DFT results

1. Y$_{3}$O$_{4}$Br [Cmcm], Se$_{\mathrm{Br}}$, optimal growth conditions for forming the defect: r2SCAN with HSE06 band edges formation energy (E$_{F}$ = E$_{g}$/2) 0.23 eV